DFT results

We ran r²SCAN on Y2HfAs3 (P-3m1) and found that its density of states at the Fermi energy including spin-orbit interaction is 0.25 per eV per atom. We ran r²SCAN on CaCu6Au6 (Immm) and found that its density of states at the Fermi energy including spin-orbit interaction is 0.29 per eV per atom. When trigonal Au$_6$GeBi$_2$ (P$\bar{3}$m1) is calculated with r²SCAN, the density of states at the Fermi energy including spin-orbit interaction is 0.41 per eV per atom. We ran r²SCAN on monoclinic In$_3$Au$_2$La (C2/m) and found that its density of states at the Fermi energy including spin-orbit interaction is 0.30 per eV per atom. When EuOs2P2 (I4/mmm) is calculated with r²SCAN, the density of states at the Fermi energy including spin-orbit interaction is 0.54 per eV per atom. When hexagonal Sn$_3$AuPd$_5$ (P6$_3$/mcm) is calculated with r²SCAN, the density of states at the Fermi energy including spin-orbit interaction is 0.28 per eV per atom. When cubic IrRa$_2$NaO$_6$ (Fm$\bar{3}$m) is calculated with r²SCAN, the density of states at the Fermi energy including spin-orbit interaction is 0.42 per eV per atom. We ran r²SCAN on hexagonal SnHoLi (P6$_3$mc) and found that its density of states at the Fermi energy including spin-orbit interaction is 0.18 per eV per atom. When ZrIrPdCu (Pmmm) is calculated with r²SCAN, the density of states at the Fermi energy including spin-orbit interaction is 0.20 per eV per atom. When AlTa2Te4 (P21/c) is calculated with r2SCAN+rVV10, the density of states at the Fermi energy including spin-orbit interaction is 0.41 per eV per atom. We ran r2SCAN+rVV10 on rhombohedral ordered BaHf$_{0.5}$Ti$_{0.5}$Se$_3$ (R$\bar{3}$m) and found that its density of states at the Fermi energy including spin-orbit interaction is 0.04 per eV per atom. We ran r²SCAN on rhombohedral Sn$_2$Pt$_3$Mg$_2$ (R3m) and found that its density of states at the Fermi energy including spin-orbit interaction is 0.39 per eV per atom.